First-principles data

formula  symmetry  case  functional  third-order force as a percentage of the second-order force for classical thermal displacements  four-phonon scattering as a percentage of all scattering of heat-carrying phonons  percentage contribution of tunneling to thermal conductivity
Sb3O4F  P21/c, #14  600 K  DFT-r2SCAN  22  21  45
NiCr2GeO6  R3, #146  600 K  r2SCAN+U  18  5  4
Ca3Ga4O9  Cmm2, #35  600 K  DFT-r2SCAN  24  28  60
MgCr2SnSe6  R3, #146  600 K  DFT-r2SCAN  26  7  9